First-principles data

Calculations on BaSrCuGe$_{3}$ (barium strontium copper germanide) (Fmmm) with r2SCAN yield a plasma frequency ω$_{p}$ of 1.62 eV, a root mean square (RMS) electron velocity on the Fermi surface of 4.29 ×10⁵ m/s, a figure of merit ρ$_{0λ}$ of 82.1 ×10⁻¹⁶ Ω m², an ω$_{p}$,min of 1.23 eV, a highest plasma frequency ω$_{p}$ in any direction of 1.92 eV and a ρλ product along the best axis of 58.8 ×10⁻¹⁶ Ω m². With r2SCAN, we obtain for ordered Hf$_{2.5}$Zr$_{1.5}$N (Ibam) a saturation magnetization of 0.025 T and a spin polarization at the Fermi level of 1 %. With r²SCAN with spin–orbit coupling, we obtain for electron carriers in PtSnS$_{4}$ (platinum tin sulfide) (C2/m) a 300 K Seebeck coefficient when doped to 1e+18 carriers per cubic centimeter of -622 uV/K, a 300 K Seebeck coefficient when doped to 1e+19 carriers per cubic centimeter of -424 uV/K, a 300 K Seebeck coefficient when doped to 1e+20 carriers per cubic centimeter of -238 uV/K and a 300 K Seebeck coefficient when doped to 1e+21 carriers per cubic centimeter of -101 uV/K. Calculations on ZrO2 (Pnma) (at 300 K) with r2SCAN yield a cutoff frequency for 50% of the phonon heat transport in 100 nm grains of 113 cm⁻¹ and a cutoff frequency for 90% of the phonon heat transport in 100 nm grains of 345 cm⁻¹. Calculations on TiNb$_{2}$O$_{6}$ (titanium niobium oxide) (C2) with r²SCAN+U yield a stiffness coefficient c$_{44}$ of 100 GPa, a stiffness coefficient c$_{55}$ of 92.2 GPa, a stiffness coefficient c$_{66}$ of 93.9 GPa, a stiffness coefficient c$_{15}$ of -4.8 GPa, a stiffness coefficient c$_{25}$ of -24.4 GPa and a stiffness coefficient c$_{35}$ of 2.0 GPa. With r²SCAN+rVV10, we obtain for the Nb$_{2}$CS$_{2}$/monolayer GeS junction an unrelaxed W$_{sep}$ of 0.333 J/m^2, an equilibrium interlayer distance d$_{eq}$ of 3.11 Å, a work function Φ of the contact of 5.78 eV and a sheet-induced vacuum level shift of -0.457 eV. With HISS, we obtain for V$_{2}$TiReS$_{8}$ (vanadium titanium rhenium sulfide) (Pmm2) a calculated band gap of 0.00 eV. Calculations on Bi1 O4 Te1 (C2/c) with r2SCAN yield an electric field gradient V$_{zz}$ at Bi of -48.4 ×10²¹ V/m², an EFG asymmetry (Bi) of 0.40, a modulus of the bismuth nuclear quadrupole coupling e²Qq/h of 493 MHz, a highest zero-field quadrupole resonance frequency of the Bi nuclei of 81.1 MHz, an electric field gradient V$_{zz}$ at Te of 3.19 ×10²¹ V/m² and an EFG asymmetry (Te) of 0.48.